Computed values

TiNiP (Pnma, No. 62) / PBEsol+DMFT at 600 K with a fixed double counting, paramagnetic / DMFT spectral gap in the paramagnetic state: 0.0 eV / DMFT mass enhancement 1/Z: 1.2 / Sommerfeld constant per formula unit calculated within DMFT: 5.6 mJ/(mol K²) / largest single-axis instantaneous local moment from dynamical mean-field theory: 1.63 Bohr magnetons / maximum persistent local moment μ_loc (one Cartesian component, paramagnetic DMFT): 0.2 Bohr magnetons
MgTi4MnBi2 (I4/mcm), double counting: fixed, kelvin: 600 / PBEsol+DMFT at 600 K with a fixed double counting, paramagnetic / DMFT spectral gap in the paramagnetic state: 0.0 eV / DMFT mass enhancement 1/Z: 1.5 / Sommerfeld constant per formula unit calculated within DMFT: 43.9 mJ/(mol K²) / maximum persistent local moment μ_loc (one Cartesian component, paramagnetic DMFT): 0.9 Bohr magnetons / largest single-axis instantaneous local moment from dynamical mean-field theory: 2.25 Bohr magnetons
MoMnSi (Cmcm, No. 63), double counting: fixed, kelvin: 600 / PBEsol+DMFT at 600 K with a fixed double counting, paramagnetic / DMFT spectral gap in the paramagnetic state: 0.0 eV / DMFT mass enhancement 1/Z: 1.9 / Sommerfeld constant per formula unit calculated within DMFT: 16.0 mJ/(mol K²) / maximum persistent local moment μ_loc (one Cartesian component, paramagnetic DMFT): 1.0 Bohr magnetons / largest single-axis instantaneous local moment from dynamical mean-field theory: 2.16 Bohr magnetons
NiO (P63/mmc, No. 194), double counting: following, kelvin: 600 / PBEsol+DMFT at 600 K, paramagnetic / DMFT spectral gap in the paramagnetic state: 4.2 eV / maximum persistent local moment μ_loc (one Cartesian component, paramagnetic DMFT): 1.9 Bohr magnetons / largest single-axis instantaneous local moment from dynamical mean-field theory: 1.91 Bohr magnetons [observed: NiO (phase not stated): band gap = 3.7 eV (from high-temperature measurements, conductivity and photoconductivity)]
L21 Ni2MnIn, double counting: fixed, kelvin: 600 / PBEsol+DMFT at 600 K with a fixed double counting, paramagnetic / DMFT spectral gap in the paramagnetic state: 0.0 eV / maximum persistent local moment μ_loc (one Cartesian component, paramagnetic DMFT): 3.7 Bohr magnetons / largest single-axis instantaneous local moment from dynamical mean-field theory: 3.80 Bohr magnetons
CoRuBr6 (C2, No. 5), double counting: fixed, kelvin: 600 / PBEsol+DMFT at 600 K with a fixed double counting, paramagnetic / DMFT spectral gap in the paramagnetic state: 0.0 eV / maximum persistent local moment μ_loc (one Cartesian component, paramagnetic DMFT): 2.4 Bohr magnetons / largest single-axis instantaneous local moment from dynamical mean-field theory: 2.50 Bohr magnetons